Simulation summary

Task: estimate the r²SCAN+D3(BJ) result for NbPt₂Se₆ (#12).
Answer: average of the 6 shortest interatomic distances from the Nb site 2.608 angstrom